DFT-r2SCAN gives rhombohedral NaBa(BH$_{4}$)$_{2}$ (R$\bar{3}$m) a volume of the conventional unit cell (hexagonal axes, 36 atoms) of 378.0 Å³ and a volume per atom of 10.50 Å³.

DFT-PBEsol predicts that orthorhombic YCr$_{5}$Fe$_{7}$ (Imm2) has a unit cell volume (Z = 2) of 308.4 Å³ and a volume per atom of 11.86 Å³.

DFT-r2SCAN gives monoclinic Ta$_{3}$Nb$_{3}$CN$_{5}$ (Pm) a volume of the unit cell of 138.7 Å³ and a number of atoms in the cell of 12.

DFT (LDA) gives tetragonal Cd$_{4}$S$_{2}$SeTe (P$\bar{4}$m2) a conventional cell volume of 215.9 Å³ and a number of formula units Z of 1.

MACE-MPA-0 (machine-learned potential) gives orthorhombic AgCuCd (Imma) a cell volume (12 atoms) of 210.4 Å³.

DFT-PBE gives triclinic Nd$_{2}$Mn$_{6}$Rh$_{6}$P$_{7}$ (P$\bar{1}$) a volume of the unit cell of 296.5 Å³, a number of formula units Z of 1 and a volume per atom of 14.12 Å³.

r2SCAN+rVV10 predicts that tetragonal CuV$_{2}$Si$_{2}$ (P4/mbm) has a cell volume V of 127.3 Å³ and a number of formula units Z of 2.

revPBE+D3 gives orthorhombic Fe$_{4}$O$_{5}$ (Cmcm) (remark: D3 may have made this false) a unit cell volume of 360.7 Å³, a number of formula units Z of 4 and a volume per atom of 10.02 Å³.

HISS predicts that orthorhombic TiNi$_{5}$ (Cmmm) has a volume of the conventional unit cell of 130.9 Å³, a number of formula units Z of 2 and a volume per atom of 10.91 Å³.

DFT-PBEsol predicts that cubic Ba$_{2}$SbO$_{6}$ (Fm$\bar{3}$m) has a volume of the conventional unit cell of 565.3 Å³ and a number of atoms in the cell of 36.

r2SCAN+U gives triclinic Ca$_{8}$La$_{8}$Mn$_{7}$Fe$_{8}$VO$_{48}$ (P1) a unit cell volume (80 atoms) of 907.2 Å³.

r2SCAN+rVV10 gives CaCd2Se3 (Imm2) a unit cell volume (Z = 2) of 365.4 Å³ and a volume per atom of 30.45 Å³.

rVV10 gives B2 YIr (Pm$\bar{3}$m) a unit-cell volume (2 atoms) of 41.37 Å³ and a volume per atom of 20.68 Å³.

DFT (LDA) predicts that rhombohedral ZnHfO$_{3}$ (R3c) has a cell volume (hexagonal axes) of 332.9 Å³, a number of formula units Z of 6 and a volume per atom of 11.10 Å³.

DFT-HSE06 predicts that orthorhombic Sc$_{2}$Ni$_{2}$Sn (Cmmm) has a unit-cell volume (Z = 2) of 172.9 Å³.

DFT-r2SCAN gives cubic Mn$_{2}$Pd (Fd$\bar{3}$m) a unit-cell volume (Z = 8) of 353.8 Å³.

PET-OMat-S (machine-learned potential) predicts that wurtzite boron nitride has a cell volume V (Z = 2) of 23.85 Å³.

DFT-HSE06 predicts that tetragonal Co$_{6}$LiZnGa$_{4}$ (I4/mmm) has a volume of the unit cell (Z = 2) of 272.0 Å³.

DFT-r2SCAN gives tetragonal CsCdNbS$_{4}$ (I$\bar{4}$) a volume of the conventional unit cell (14 atoms) of 444.5 Å³.

DFT-r2SCAN gives Ag2Pd14Te9 (I4/m) a unit cell volume (50 atoms) of 976.5 Å³.

r2SCAN+D3(BJ) gives monoclinic C$_{6}$H$_{14}$N$_{4}$O$_{6}$ (P2$_{1}$/c) a conventional cell volume of 504.0 Å³ and a number of atoms in the cell of 60.

r2SCAN+U predicts that tetragonal RbMoO(PO$_{4}$)Cl (P4/nmm) has a cell volume V of 317.5 Å³ and a number of formula units Z of 2.

DFT-PBEsol gives tetragonal InB$_{4}$N$_{5}$ (I$\bar{4}$) a cell volume (Z = 2) of 146.0 Å³.

WC gives rhombohedral Cs$_{4}$MgAs$_{2}$ (R$\bar{3}$m) a cell volume V (hexagonal axes) of 950.7 Å³, a number of atoms in the cell of 21 and a volume per atom of 45.27 Å³.